- MoWV2O8 (P1): r²SCAN conventional cell volume 124.7 Å³, number of formula units Z 1